Within DFT-PBE, orthorhombic RbI2Cl in Pnma is found to have a magnetic moment of 0.00 μB/atom.
Within DFT-r2SCAN, Mn2O3 in I4/m is found to have a magnetic moment of 0.00 μB/atom.